| Crystal | Symmetry | Method | Result |
|---|---|---|---|
| alpha-MoB<sub>2</sub> | - | GGA-PBEsol | lowest ω<sub>opt</sub>(Γ) (< 0 if imaginary) 297.2 cm-1 |
| KZnAs | P-6m2, #187 | GGA-PBEsol | lowest ω<sub>opt</sub>(Γ) (< 0 if imaginary) 92.62 cm-1; orientation-averaged phonon thermal conductivity at room temperature 3.238 W/(m K); phonon thermal conductivity perpendicular to the c-axis at room temperature 4.219 W/(m K); lattice contribution to the c-axis thermal conductivity at room temperature 1.277 W/(m K); isotropic average of the lattice thermal conductivity tensor at room temperature in the absence of isotopic disorder 3.279 W/(m K) |
| Hf<sub>2</sub>RuNb<sub>2</sub>N<sub>5</sub> | R3m, #160 | PET-OMat-S (machine-learned potential) | lowest ω<sub>opt</sub>(Γ) (< 0 if imaginary) 67.75 cm-1 |
| SrSi<sub>2</sub> | P-3m1, #164 | r²SCAN | lowest ω<sub>opt</sub>(Γ) (< 0 if imaginary) 152.3 cm-1; phonon-limited basal-plane resistivity at room temperature 22.60 μΩ·cm; 300 K lattice-scattering resistivity along c 35.30 μΩ·cm; λ<sub>ep</sub> 0.209; mean free path of electrons at room temperature 17.88 nm |